{"formula": "Ge2Sc2O5", "sg": "P-3m1", "xc": "rev-vdW-DF2", "unit cell volume (9 atoms) [Å³]": 117.8, "volume per atom [Å³]": 13.09}